{"formula": "Cmc21 Si2N2O(010) on Fm-3m Au(111)", "xc": "r2SCAN+rVV10", "remark": "an idealized interface; this method failed its lab check", "inverse interface capacitance with frozen ions [m²/F]": -3.1, "added equivalent oxide thickness with frozen ions [Å]": -1.1}
{"formula": "cubic RuAl(111) covered by cubic SrF2(111)", "xc": "r2SCAN+rVV10", "remark": "an idealized interface; this method failed its lab check", "inverse interface capacitance with frozen ions [m²/F]": -1.3, "added equivalent oxide thickness with frozen ions [Å]": -0.5}